Calculated properties

| formula | symmetry | system | functional | remark | result |
|---|---|---|---|---|---|
| rock salt RbH | No. 225 | dysprosium-for-rubidium substitution (Dy_Rb) | r2SCAN+rVV10 with HSE06 band edges | further charges may be stable | zero phonon line (hole capture at charge +1) 2.67 eV; relaxation energy (hole capture at charge +1) 0.48 eV; mean phonon energy (hole capture at charge +1) 101 meV; classical barrier to nonradiative capture (hole capture at charge +1) 2.49 eV; emission peak if radiative (hole capture at charge +1) 2.19 eV; emission width at 300 K (hole capture at charge +1) 0.53 eV |
| orthorhombic SiSe2 | Ibam | As on Si's site | r2SCAN+rVV10 with HSE06 band edges | - | zero phonon line (hole capture at charge -1) 1.47 eV; relaxation energy (hole capture at charge -1) 0.48 eV; mean phonon energy (hole capture at charge -1) 21 meV; classical barrier to nonradiative capture (hole capture at charge -1) 0.52 eV; emission peak if radiative (hole capture at charge -1) 1.00 eV; emission width at 300 K (hole capture at charge -1) 0.38 eV |
| Ca3AlP3 | Pnma | Al on P's site, site 4c at 0.04 0.25 0.35 | r2SCAN with HSE06 band edges | - | zero phonon line (hole capture at charge -1) 0.99 eV; relaxation energy (hole capture at charge -1) 0.30 eV; mean phonon energy (hole capture at charge -1) 31 meV; lower bound on the Huang Rhys factor (hole capture at charge -1) 9.7; classical barrier to nonradiative capture (hole capture at charge -1) 0.39 eV; emission peak if radiative (hole capture at charge -1) 0.69 eV |
| ordered In0.125Ga0.875N | No. 8 | vacant nitrogen site (Va_N), position 2a, x/a = 0.69, y/b = 0, z/c = 0.0 | r2SCAN with HSE06 band edges | further charges may be stable | zero phonon line (electron capture at charge +3) 2.07 eV; relaxation energy (electron capture at charge +3) 0.76 eV; mean phonon energy (electron capture at charge +3) 37 meV; lower bound on the Huang Rhys factor (electron capture at charge +3) 20.8; classical barrier to nonradiative capture (electron capture at charge +3) 0.56 eV; emission peak if radiative (electron capture at charge +3) 1.30 eV |
| Al2 Ba1 O14 P4 | No. 2 | vacant barium site (Va_Ba) | r2SCAN with HSE06 band edges | - | zero phonon line (electron capture at charge -1) 5.15 eV; relaxation energy (electron capture at charge -1) 1.54 eV; mean phonon energy (electron capture at charge -1) 80 meV; lower bound on the Huang Rhys factor (electron capture at charge -1) 19.2; classical barrier to nonradiative capture (electron capture at charge -1) 2.11 eV; emission peak if radiative (electron capture at charge -1) 3.61 eV |
| Cd4Te3Se | R3m | Se vacancy | r2SCAN+rVV10 with HSE06 band edges | further charges may be stable | zero phonon line (electron capture at charge +1) 0.95 eV; mean phonon energy (electron capture at charge +1) 11 meV; classical barrier to nonradiative capture (electron capture at charge +1) 0.03 eV |
| Y4Al2O9 | P21/c | Y vacancy, site 4e at 0.41 0.63 0.06 | r2SCAN with HSE06 band edges | - | zero phonon line (electron capture at charge -2) 4.23 eV; mean phonon energy (electron capture at charge -2) 46 meV; emission peak if radiative (electron capture at charge -2) 2.96 eV |
| O8 P2 Sr1 Zr1 | No. 2 | lanthanum-for-strontium substitution (La_Sr) | r2SCAN with HSE06 band edges | further charges may be stable | zero phonon line (hole capture at charge 0) 4.71 eV; relaxation energy (hole capture at charge 0) 1.05 eV; mean phonon energy (hole capture at charge 0) 85 meV; lower bound on the Huang Rhys factor (hole capture at charge 0) 12.4; classical barrier to nonradiative capture (hole capture at charge 0) 3.20 eV; emission peak if radiative (hole capture at charge 0) 3.66 eV |
| LiVO2(TeO3) | P212121 | Te on V's site | r2SCAN with HSE06 band edges | - | zero phonon line (electron capture at charge 0) 2.19 eV; relaxation energy (electron capture at charge 0) 1.25 eV; mean phonon energy (electron capture at charge 0) 59 meV; lower bound on the Huang Rhys factor (electron capture at charge 0) 21.3; classical barrier to nonradiative capture (electron capture at charge 0) 0.18 eV; emission peak if radiative (electron capture at charge 0) 0.94 eV |
| Mo2O4(P2O7) | Pnma | Cl on O's site, site 4c at 0.05 0.25 0.08 | r2SCAN with HSE06 band edges | - | zero phonon line (hole capture at charge 0) 2.69 eV; relaxation energy (hole capture at charge 0) 0.80 eV; mean phonon energy (hole capture at charge 0) 96 meV; lower bound on the Huang Rhys factor (hole capture at charge 0) 8.3; classical barrier to nonradiative capture (hole capture at charge 0) 1.11 eV; emission peak if radiative (hole capture at charge 0) 1.89 eV |
| O3 Sc1 Y1 | No. 73 | magnesium-for-yttrium substitution (Mg_Y), 8e Wyckoff site, (x, y, z) = (0, 0.25, 0.04) | r2SCAN with HSE06 band edges | further charges may be stable | zero phonon line (electron capture at charge 0) 4.37 eV; relaxation energy (electron capture at charge 0) 1.24 eV; mean phonon energy (electron capture at charge 0) 53 meV; lower bound on the Huang Rhys factor (electron capture at charge 0) 23.5; classical barrier to nonradiative capture (electron capture at charge 0) 1.97 eV; emission peak if radiative (electron capture at charge 0) 3.13 eV |
| gamma-Y2Si2O7 | - | vacant yttrium site (Va_Y) | r2SCAN with HSE06 band edges | - | zero phonon line (electron capture at charge -2) 3.89 eV; relaxation energy (electron capture at charge -2) 1.45 eV; mean phonon energy (electron capture at charge -2) 74 meV; lower bound on the Huang Rhys factor (electron capture at charge -2) 19.6; classical barrier to nonradiative capture (electron capture at charge -2) 1.03 eV; emission peak if radiative (electron capture at charge -2) 2.44 eV |
| anorpiment (As2S3) | - | phosphorus-for-sulfur substitution (P_S), Wyckoff site 2i, x = 0.31, y = 0.78, z = 0.62 | r2SCAN+rVV10 with HSE06 band edges | - | zero phonon line (electron capture at charge 0) 1.46 eV; relaxation energy (electron capture at charge 0) 0.32 eV; mean phonon energy (electron capture at charge 0) 27 meV; lower bound on the Huang Rhys factor (electron capture at charge 0) 12.0; classical barrier to nonradiative capture (electron capture at charge 0) 1.01 eV; emission peak if radiative (electron capture at charge 0) 1.14 eV |
| Ge4Se3S | P-1 | Cr on Ge's site, site 2i at 0.24 0.62 0.62 | r2SCAN+rVV10 with HSE06 band edges | - | zero phonon line (hole capture at charge -1) 1.14 eV; relaxation energy (hole capture at charge -1) 0.17 eV; mean phonon energy (hole capture at charge -1) 19 meV; lower bound on the Huang Rhys factor (hole capture at charge -1) 9.4; classical barrier to nonradiative capture (hole capture at charge -1) 1.34 eV; emission peak if radiative (hole capture at charge -1) 0.97 eV |
| beta-Ca2SiO4 | No. 14 | interstitial calcium (Ca_i) | r2SCAN with HSE06 band edges | - | zero phonon line (hole capture at charge 0) 5.22 eV; relaxation energy (hole capture at charge 0) 2.73 eV; mean phonon energy (hole capture at charge 0) 45 meV; lower bound on the Huang Rhys factor (hole capture at charge 0) 60.8; classical barrier to nonradiative capture (hole capture at charge 0) 0.57 eV; emission peak if radiative (hole capture at charge 0) 2.49 eV |
| F6 Sn1 Zn1 | No. 148 | aluminum-for-tin substitution (Al_Sn) | r2SCAN with HSE06 band edges | further charges may be stable | zero phonon line (electron capture at charge 0) 3.84 eV; relaxation energy (electron capture at charge 0) 2.53 eV; mean phonon energy (electron capture at charge 0) 54 meV; lower bound on the Huang Rhys factor (electron capture at charge 0) 46.9; classical barrier to nonradiative capture (electron capture at charge 0) 0.17 eV; emission peak if radiative (electron capture at charge 0) 1.30 eV |